First-principles data

RPBE run on zinc blende CdSe (F-43m) finished: cell volume = 253.5 Å³, number of formula units Z = 4